DFT results

Calculations on Mo3Ge (110) deposited on trigonal SiO2 (01-11) with r2SCAN+rVV10 yield a shortest distance across the interface of 2.08 Å.

With r2SCAN+rVV10, we obtain for SiO2 (100) (I-42d) deposited on CdP2 (100) a shortest distance across the interface of 1.61 Å.